DFT results

| crystal | space group | method | result |
|---|---|---|---|
| orthorhombic Sc2TiO5 | Cmcm, orthorhombic | MACE-MPA-0 (machine-learned potential) | cell volume (Z = 4) 411.4 Å³; volume per atom 12.86 Å³ |
| tetragonal Zr2Au | I4/mmm, tetragonal | DFT (PBE) | unit cell volume (6 atoms) 127.9 Å³; volume per atom 21.32 Å³ |
| Na3B5O9 | P1 | r2SCAN meta-GGA | unit-cell volume (17 atoms) 175.6 Å³ |
| L12 NbRu3 | - | MS1 | volume of the unit cell 57.68 Å³; number of atoms in the cell 4 |
| cubic VNiSi | F-43m, cubic | DFT (PBEsol) | unit cell volume 159.3 Å³; number of formula units Z 4; volume per atom 13.27 Å³ |
| orthorhombic LiAsCr4O8 | Imm2, orthorhombic | DFT (PBEsol) | unit cell volume 289.7 Å³; number of formula units Z 2 |
| Ag2Zn2SiO5 | C2 | r2SCAN meta-GGA | cell volume (20 atoms) 250.2 Å³ |
| TaPt2Cu | Pmmm | r2SCAN meta-GGA | unit cell volume 59.44 Å³; number of formula units Z 1 |
| monoclinic Ba3In2Bi4 | C2/m, monoclinic | r2SCAN meta-GGA | unit cell volume 705.6 Å³; number of formula units Z 2; volume per atom 39.20 Å³ |
| Pb3Si3N8 | C2 | PET-OMat-S (machine-learned potential) | unit cell volume (28 atoms) 375.9 Å³; volume per atom 13.43 Å³ |
| cubic double perovskite barium ferromolybdate | - | MACE-MPA-0 (machine-learned potential) | unit cell volume (Z = 4) 552.8 Å³ |
| monoclinic Rb2CaHfSe4 | C2/m, monoclinic | DFT (PBEsol) | unit cell volume 453.7 Å³; number of formula units Z 2 |
| tetragonal PtGa | P4/mmm, tetragonal | PET-OMat-S (machine-learned potential) | unit cell volume (Z = 1) 30.87 Å³ |
| P2-NaCoO2 | P63/mmc | PET-OMAD-S+D3(BJ) (machine-learned potential) | cell volume (Z = 2) 72.91 Å³ |
| NbVGeC | P-3m1 | r2SCAN meta-GGA | conventional cell volume (8 atoms) 104.7 Å³ |
| orthorhombic Ti2SeS2 | Cmc2_1, orthorhombic | r2SCAN+rVV10 | cell volume V 716.8 Å³; number of atoms in the cell 40 |
| orthorhombic lead(IV) sulfide | Pnnm, orthorhombic | TM | volume of the unit cell 164.8 Å³; number of formula units Z 2 |
| tetragonal SrSnSSe | P4/mmm, tetragonal | r2SCAN meta-GGA | volume of the conventional unit cell 111.0 Å³; number of formula units Z 1 |
| beta-nickel monoaluminide | - | DFT-LDA | unit cell volume 22.50 Å³; number of formula units Z 1; volume per atom 11.25 Å³ |
| orthorhombic Li5Bi6 | Immm, orthorhombic | DFT (PBE) | unit cell volume (22 atoms) 553.5 Å³ |
| orthorhombic ordered In0.75Ga0.25Te | Cmcm, orthorhombic | SevenNet-0 (machine-learned potential) | conventional cell volume 1048 Å³; number of atoms in the cell 32 |
| Zn4SSe2Te | Pmm2 | PET-MAD-S 1.6 (machine-learned potential) | unit cell volume 186.2 Å³; number of formula units Z 1 |
| trigonal potassium diiodoargentate | P-3m1, trigonal | PET-MAD-S 1.6 (machine-learned potential) | volume of the unit cell (Z = 1) 140.7 Å³ |
| CaLaRh2 | Fm-3m | optB88-vdW | unit-cell volume (Z = 4) 343.7 Å³ |